First-principles data

Compound & Space group & Case & Theory & Remark & Result \\
\hline
Zn4B6O13 & I-43m, cubic & H interstitial, under the most favorable growth conditions for the defect & r²SCAN with HSE06 band edges & - & formation energy in the +1 charge state with the Fermi level at the valence band maximum -1.64 eV; formation energy in the 0 charge state with the Fermi level at the valence band maximum 3.16 eV; formation energy in the -1 charge state with the Fermi level at the valence band maximum 6.51 eV \\
R-3m Bi2Se3(0001) on R3c Ag3AsSe3(11-20) & - & - & r²SCAN+rVV10 & - & interface separation energy 0.299 J m⁻²; shortest nearest-neighbour distance across the interface 2.67 Å; interface dipole potential -0.469 eV \\
LiAg3Ta4O12 & Pm, monoclinic & (10-1) facet & r²SCAN & may be polar & specific surface energy 1.04 J m⁻² \\
CaMgGe2O6 & C2/c, monoclinic & - & r²SCAN & - & electric field gradient Vzz at Ca 3.07 ×10²¹ V/m²; (Vxx − Vyy)/Vzz at the Ca site 0.80; magnitude of the Ca quadrupole coupling constant 3.03 MHz; highest nuclear quadrupole resonance frequency of calcium 0.605 MHz; electric field gradient Vzz at Mg -3.25 ×10²¹ V/m²; (Vxx − Vyy)/Vzz at the Mg site 0.05 \\
Ag2MnSbSe4 & Pmn21, orthorhombic & - & r²SCAN+rVV10 & - & volume scaling exponent of the magnetic moment 0.61; modulus of hydrostatic compression 44.0 GPa \\
crystalline Os3V/a-ZrO2 stack, interfacial oxygen 7 nm⁻² & - & - & r²SCAN & a learned potential made the glass; this method failed its lab check & effective workfunction Φ_eff 5.059 eV \\
Pt5SiSb & P4/mmm, tetragonal & - & r²SCAN & - & ΔEf -0.44 eV per atom \\
CoNi15 & P4/mmm, tetragonal & - & r²SCAN & - & electric field gradient Vzz at Co -1.52 ×10²¹ V/m²; (Vxx − Vyy)/Vzz at the Co site 0.00; magnitude of the Co quadrupole coupling constant 15.5 MHz; highest nuclear quadrupole resonance frequency of cobalt 3.32 MHz \\